LaPt₃Al₂ (space group P6/mmm, #191) by PBEsol → volume of the conventional unit cell 107.0 Å³, number of atoms in the cell 6
M'-yttrium tantalate (space group P2/c, #13) by r2SCAN → volume of the conventional unit cell 147.7 Å³, number of formula units Z 2
FeB-type YPt (space group Pnma, #62) by MACE-MPA-0 (machine-learned potential) → volume of the conventional unit cell 179.6 Å³, number of atoms in the cell 8
MnCuGa₂ (space group P4/mmm, #123) by PBEsol → volume of the conventional unit cell 51.71 Å³, number of formula units Z 1, volume per atom 12.93 Å³
ZnBeTe2 (space group Pmc21) by HSE06 → volume of the conventional unit cell 204.1 Å³, number of atoms in the cell 8
ordered LiAgCl₁.₅Br₀.₅ (space group R3m, #160) by PET-OMat-S (machine-learned potential) → volume of the conventional unit cell (hexagonal axes) 495.4 Å³, number of atoms in the cell 24
Ir₆SnPb₅ (space group R32, #155) by r²SCAN+SOC → volume of the conventional unit cell (hexagonal axes) 747.6 Å³, number of atoms in the cell 36, volume per atom 20.77 Å³
Sn3Si7 (space group I-4m2) by PBEsol → volume of the conventional unit cell (20 atoms) 475.2 Å³